CaAlO(BO3) [Ccc2], B on Al's site, in the growth that favours it most by r2SCAN with HSE06 band edges => defect formation energy with E_F halfway between the VBM and CBM 0.39 eV
Na3Sc(BO3)2 [P21/c], at 300 K by r²SCAN => third-order force as a percentage of the second-order force for classical thermal displacements 15
Pt₂K₃O₆ [R-3, No. 148] by r²SCAN => μ_0M 0.064 T, degree of spin polarisation at the Fermi energy -81 %
SrPb4Se4S [Immm] by r²SCAN => V/N 29 Å³/atom
Ni₃Fe₂Co₂ [Cm, No. 8], in the unit cell of Co₂Pd₂Ni₃ by HISS => calculated bandgap 0.0 eV
Mg₃AsP [P3m1, No. 156] by r2SCAN+rVV10 => calculated minimum direct band gap 2.10 eV
PuNa₃O₄ [Cmmm, No. 65] by r²SCAN => magnetic moment per atom 0.0 μ_B/atom
WCrTlO₆ [P312, No. 149] by r2SCAN+U => formation energy per atom -1.9 eV/atom
cubic Sc2O3 [Ia-3], interstitial Ta by DD-RSH-CAM => (5+/4+) transition level above the valence band 3.40 eV, (5+/4+) transition level below the conduction band 3.88 eV, (4+/3+) transition level above the valence band 4.01 eV, (4+/3+) transition level below the conduction band 3.28 eV, (3+/2+) triple donor level above the valence band 4.24 eV, (3+/2+) triple donor level below the conduction band 3.05 eV
TiY₅As₆ [C2/m, No. 12] by r²SCAN => PDOS(E_F) of yttrium 4d orbitals per eV per atom of Y 0.22, PDOS(E_F) of titanium 3d orbitals per eV per atom of Ti 1.33, PDOS(E_F) of arsenic 4s orbitals per eV per atom of As 0.002, PDOS(E_F) of arsenic 4p orbitals per eV per atom of As 0.075
C₇H₈AuBrN₂ [P-1, No. 2] by r2SCAN+rVV10 => B/G ratio 1.88, longitudinal wave velocity 2.61 km/s, transverse elastic wave velocity v_t 1.45 km/s, mean sound speed 1.62 km/s, θ_D 216 K, glass limit of κ_lat 0.62 W/mK
AlAgMgTe₃ [Cm, No. 8] by PET-OMat-S (machine-learned potential) => formation energy per atom -0.5 eV/atom